DFT results

[DFT (PBE)] Ba2Fe4P3As (Amm2): volume of the unit cell = 367.6 Å³, number of formula units Z = 2, volume per atom = 18.38 Å³
[DFT (r2SCAN)] KLi₂Cu₃P₂ (R3̄m, rhombohedral): volume of the unit cell (hexagonal axes, 24 atoms) = 420.5 Å³
[MACE-MPA-0 (machine-learned potential)] ordered BaSrTiSe₃.₅S₀.₅ (P1, triclinic): volume of the unit cell = 442.0 Å³, number of atoms in the cell = 14
[DFT (r2SCAN)] SnGe₂N₄ (I4̄, tetragonal): volume of the unit cell = 186.5 Å³, number of formula units Z = 2
[DFT (PBEsol)] Ta₂GaC (R3̄m, rhombohedral): volume of the unit cell (hexagonal axes) = 169.9 Å³, number of atoms in the cell = 12
[PET-MAD-S 1.6 (machine-learned potential)] ordered Ta₀.₅Nb₀.₅WS₄ (Cmm2, orthorhombic): volume of the unit cell = 464.6 Å³, number of atoms in the cell = 24
[HSE06+D3] KGeIO6 (P312): volume of the unit cell (Z = 1) = 128.0 Å³, volume per atom = 14.22 Å³
[DFT (r2SCAN)] Ga₂IrO₅ (R3̄m, rhombohedral): volume of the unit cell (hexagonal axes, Z = 3) = 307.2 Å³, volume per atom = 12.80 Å³
[DFT (PBEsol)] WMo₂Mn (F4̄3m, cubic): volume of the unit cell = 227.5 Å³, number of atoms in the cell = 16, volume per atom = 14.22 Å³
[DFT (PBEsol)] Ca2AgBiO4 (Pmc21): volume of the unit cell = 230.9 Å³, number of atoms in the cell = 16, volume per atom = 14.43 Å³
[MACE-MPA-0 (machine-learned potential)] zinc blende CdSe (F4̄3m, cubic): volume of the unit cell = 242.4 Å³, number of atoms in the cell = 8
[MS0] RhAg₄ (I4/m, tetragonal): volume of the unit cell (Z = 2) = 161.7 Å³